DFT results

crystal	space group	functional	result
La4NAsSb2	P2/m, No. 10	r²SCAN	conventional cell volume 235.1 Å³; number of atoms in the cell 8
InHg2Cl	Cmcm, No. 63	r²SCAN+rVV10	unit cell volume (16 atoms) 427.5 Å³
Ca4PI5	C2/m, No. 12	r²SCAN	volume of the conventional unit cell 723.5 Å³; number of atoms in the cell 20; volume per atom 36.18 Å³
Rb2NaNp3O12	R-3m	r²SCAN	unit cell volume (hexagonal axes, 54 atoms) 972.0 Å³
GaCuV2	P4/mmm, No. 123	PET-OMat-S (machine-learned potential)	unit cell volume 53.06 Å³; number of formula units Z 1; volume per atom 13.26 Å³
ZnRh2CaSr	Imm2, No. 44	r²SCAN	cell volume 212.2 Å³; number of atoms in the cell 10
Pd3Ti	I4/mmm, No. 139	r²SCAN+SOC	volume of the unit cell (8 atoms) 118.7 Å³
SnCuHf	F-43m, No. 216	DFT-LDA	volume of the unit cell 221.5 Å³; number of atoms in the cell 12
SnZrPtSe6	P312, No. 149	r²SCAN+rVV10	cell volume V (Z = 1) 229.9 Å³
PuNiTlCl6	P-31c, No. 163	r²SCAN+U	conventional cell volume 547.4 Å³; number of atoms in the cell 18; volume per atom 30.41 Å³
Ni3TeO6 (trinickel tellurate)	R3, No. 146	r²SCAN	unit cell volume (hexagonal axes, Z = 3) 309.7 Å³; volume per atom 10.32 Å³
Fe5La2C4	Fmmm, No. 69	r²SCAN	unit cell volume 517.9 Å³; number of formula units Z 4
Li3Si	Immm, No. 71	optPBE-vdW	unit cell volume (8 atoms) 116.9 Å³
In2PBi	I-42d	GGA-PBEsol	volume of the conventional unit cell (Z = 4) 494.7 Å³
Cu3Rh	P-6m2, No. 187	DFT-LDA	cell volume (Z = 1) 46.89 Å³
IrLu	P63/mmc, No. 194	HSE12s	volume of the unit cell 85.74 Å³; number of formula units Z 2
Zr2VRh3	Immm	r²SCAN	unit-cell volume (Z = 2) 200.0 Å³
SnGe3Te4	R-3m	N12	cell volume (hexagonal axes) 650.3 Å³; number of atoms in the cell 24; volume per atom 27.09 Å³
Ag2SiTe2Se	Cmc21, No. 36	HSE06+D3	conventional cell volume (24 atoms) 646.3 Å³
rock salt hafnium(III) nitride	Fm-3m, No. 225	WC	cell volume V (Z = 4) 91.68 Å³
Zn2Sc2O5	P-3m1, No. 164	rigid-ion Morse (force field)	volume of the unit cell 103.9 Å³; number of formula units Z 1; volume per atom 11.55 Å³
YIn3	P63/mmc	MS0	unit cell volume 195.1 Å³; number of atoms in the cell 8; volume per atom 24.39 Å³
Al6PN5	P31m	GGA-PBE	cell volume 143.3 Å³; number of atoms in the cell 12
Y2AsTeS2	P-4m2, No. 115	r²SCAN+rVV10	unit cell volume 133.4 Å³; number of atoms in the cell 6; volume per atom 22.24 Å³
Zr2PbBaO6	P4/mmm, No. 123	GGA-PBEsol	unit cell volume 144.3 Å³; number of formula units Z 1
Os2MnO6	C2/m, No. 12	r²SCAN+U	unit cell volume 197.8 Å³; number of atoms in the cell 18; volume per atom 10.99 Å³
CuTa2	I4/mmm, No. 139	r²SCAN	unit-cell volume (6 atoms) 95.71 Å³
AlB2-type molybdenum diboride	-	PET-MAD-S 1.6 (machine-learned potential)	unit cell volume (Z = 1) 26.29 Å³
PtRhW	Imm2, No. 44	GGA-PBEsol	cell volume V 87.26 Å³; number of formula units Z 2
half-Heusler NiTiSi	-	GGA-PBEsol	unit cell volume (Z = 4) 167.8 Å³
zinc blende germanium carbide	F-43m, No. 216	GGA-PBE	unit cell volume 98.39 Å³; number of formula units Z 4; volume per atom 12.30 Å³
Zr31CrO15N33	P1, No. 1	r²SCAN	unit-cell volume 1037 Å³; number of formula units Z 1; volume per atom 12.96 Å³